Simulation summary

Formula & Symmetry & Functional & Remark & Result \\
\hline
Cu4NiSe8Zn & R3m, No. 160 & DFT-PBEsol & - & cell volume (hexagonal axes, 42 atoms) 786.7 Å³ \\
Ge4O2SeTe & Pm, No. 6 & rVV10 & - & unit cell volume 178.2 Å³; number of formula units Z 1 \\
AlCoMn2 & F-43m, No. 216 & MS2 & - & volume of the conventional unit cell (Z = 4) 204.4 Å³; volume per atom 12.78 Å³ \\
rocksalt lead monoselenide & - & GFN1-xTB (tight binding) & - & conventional cell volume 208.0 Å³; number of atoms in the cell 8 \\
Y3SbO6 & R3 & DFT (r2SCAN) & - & conventional cell volume (hexagonal axes) 924.0 Å³; number of formula units Z 6 \\
RbLi2TeF & P4/mmm & SevenNet-0 (machine-learned potential) & - & unit-cell volume (Z = 1) 119.2 Å³; volume per atom 23.85 Å³ \\
OTi4 & Pmmm, No. 47 & DFT (r2SCAN) & - & unit-cell volume 211.8 Å³; number of formula units Z 3; volume per atom 14.12 Å³ \\
Mn3Ir2Se8 & C2/m & hybrid DFT (HSE06) & not the ground state & unit cell volume 587.4 Å³; number of atoms in the cell 26 \\
Au4LaSc2Si4Y & C2/m, No. 12 & hybrid DFT (HSE06) & - & unit cell volume (24 atoms) 476.9 Å³; volume per atom 19.87 Å³ \\
Li2TaNbO6 & R3 & SevenNet-0 (machine-learned potential) & - & cell volume (hexagonal axes) 329.7 Å³; number of formula units Z 3; volume per atom 10.99 Å³ \\
B2NAs & P-3m1 & GFN1-xTB (tight binding) & - & unit cell volume 40.48 Å³; number of formula units Z 1 \\
Suzuki-type Li6MgCl8 & Fm-3m & DFT (r2SCAN) & - & volume of the conventional unit cell (60 atoms) 1083 Å³ \\
CdSeTeZn & Cc, No. 9 & r²SCAN+rVV10 & - & cell volume V 449.0 Å³; number of formula units Z 4 \\
F10Lu2Zr & P2_1, No. 4 & DFT (r2SCAN) & - & unit-cell volume 464.9 Å³; number of formula units Z 2 \\
Pb3RuSn5 & P-62m, No. 189 & r²SCAN+SOC & - & unit cell volume 238.9 Å³; number of atoms in the cell 9 \\
Y3AgZn2 & P4/mmm & DFT-PBEsol & - & unit cell volume 132.9 Å³; number of atoms in the cell 6; volume per atom 22.14 Å³ \\
C5H9BrI5N5O & P-1, No. 2 & r²SCAN+rVV10 & - & conventional cell volume (52 atoms) 870.5 Å³; volume per atom 16.74 Å³ \\
CoIr4 & I4/m, No. 87 & DFT (r2SCAN) & - & volume of the conventional unit cell (Z = 2) 136.5 Å³ \\
FO4SSb & P2_1/m, No. 11 & r²SCAN+rVV10 & - & unit cell volume 215.7 Å³; number of atoms in the cell 14 \\
NaPZn & F-43m, No. 216 & PET-OMat-S (machine-learned potential) & - & volume of the conventional unit cell 232.0 Å³; number of formula units Z 4; volume per atom 19.33 Å³ \\
Ag2TiWO6 & R3 & LDA+U & doubtful & conventional cell volume (hexagonal axes) 332.3 Å³; number of atoms in the cell 30 \\
ZrMnPd6 & P4/mmm & PET-OMat-S (machine-learned potential) & - & cell volume V 125.8 Å³; number of atoms in the cell 8 \\
titanium(II) oxide & P-6m2, No. 187 & r²SCAN+rVV10 & - & unit cell volume 19.19 Å³; number of formula units Z 1 \\
Ag2MgO4Si & C2/m, No. 12 & PBEsol+D3(BJ) & - & cell volume 175.9 Å³; number of atoms in the cell 16 \\
MoSi2-type CuHf2 & I4/mmm, No. 139 & PET-OMat-S (machine-learned potential) & - & cell volume (6 atoms) 112.1 Å³ \\
antimony sulfide bromide & Pnma, No. 62 & r²SCAN+D3 & - & unit cell volume (12 atoms) 322.7 Å³ \\
elemental tin & Pm-3m, No. 221 & DFT-PBE & - & volume of the unit cell 30.01 Å³; number of atoms in the cell 1; volume per atom 30.01 Å³ \\
GeMg2SiSr2 & Pmc2_1, No. 26 & MACE-MPA-0 (machine-learned potential) & - & cell volume V 308.7 Å³; number of atoms in the cell 12 \\
AlBiO4 & Cmmm, No. 65 & DFT (r2SCAN) & - & cell volume V (Z = 2) 134.2 Å³ \\
Br4CsGeRb & I4mm, No. 107 & r²SCAN+rVV10 & - & cell volume V (Z = 2) 515.8 Å³ \\
cadmium gallium sulfide & Ama2, No. 40 & DFT-PBEsol & - & volume of the conventional unit cell (Z = 4) 628.8 Å³ \\
BiGaO3 & Cm & DFT (r2SCAN) & - & cell volume V 130.3 Å³; number of atoms in the cell 10 \\